Calculated properties

* SrZn₂Sb₂ (space group Pnma), antimony-121 Mössbauer spectra: r²SCAN+rVV10 average isomer shift relative to InSb 1.06 mm/s